Calculated properties

With HSE06, we obtain for CsHF [I4/mmm] a calculated band gap of 7.36 eV. With r2SCAN+rVV10, we obtain for C₁₄H₁₄MnN₂O₅S₂ [C2/c] a nearest-neighbour H–O distance of 0.98 angstrom, a nearest-neighbour H–C distance of 1.08 angstrom, a nearest-neighbour C–O distance of 1.26 angstrom, a nearest-neighbour N–C distance of 1.34 angstrom, a shortest C–C distance of 1.38 angstrom and a nearest-neighbour C–S distance of 1.74 angstrom. Calculations on lithium thallium rhodium fluoride (LiTlRhF₆) [Cmm2] with r²SCAN yield an E_above_hull of 81 meV atom⁻¹, a cohesive energy per atom of 3.72 eV/atom, a volumetric mass density of 5.56 g/cm^3 and an E_form (SOC) of -2.105 eV/atom. With r2SCAN+rVV10, we obtain for amorphous Al34La26Hf25Lu15 oxide (remark: a learned potential made the glass) a gravimetric density of 6.726 g/cm^3, a Young's modulus E of 116.482 GPa, an average cation coordination number of 5.815, an average bond length of 2.176 angstrom and a formation energy of -3.591 eV/atom. Calculations on MgCu₂In intermetallic [P6₃/mmc] with PBEsol yield a mean atomic volume of 16.2 Å³/atom. With r2SCAN+U and HSE06, we obtain for calcium molybdenum oxide (Ca₂MoO₄) [Pbca] a position of the strongest infrared absorption band of 512 1/cm, a band strength A of the most intense IR absorption of 1114 km/mol, a total infrared intensity of 7286 km/mol and a maximum polar LO phonon wavenumber of 720 1/cm. With r2SCAN+D3(BJ), we obtain for cesium sodium indium oxide (CsNaIn₂O₂) [Cm] an average high-frequency dielectric constant of 5.324 and a mean long-wavelength refractive index of 2.308. With r²SCAN, we obtain for Sr₂MgPd₄Zn₃ intermetallic [P4̄m2] a mean atomic volume of 20.1 Å³/atom. With DD-RSH-CAM, we obtain for a tellurium-site vacancy in zinc beryllium telluride (Zn₃BeTe₄) [I4̄2m] (remark: further charges may be stable) a (0/+2) CTL above the VBM of 0.99 eV, a (0/+2) CTL below the CBM of 2.16 eV, a (-2/0) CTL above the VBM of 1.96 eV and a (-2/0) CTL below the CBM of 1.19 eV. With r2SCAN+rVV10, we obtain for tetragonal CuAlS₂ (110) covered by cubic PbSe (110) a work of separation of 0.65 J/m^2, a shortest film–substrate distance of 2.42 angstrom and an interfacial dipole energy of -1.23 eV. With r²SCAN, we obtain for zirconium indium silicide (Zr₅In₂Si₂) [Cmce] an ε1 at 633 nm of 3.4 and an ε2 at 633 nm of 20. With r²SCAN, we obtain for barium manganese ruthenium arsenide (BaMnRuAs₂) [I4̄m2] an absorptive part ε2 of the interband dielectric function averaged from 800 to 2500 nm of 15.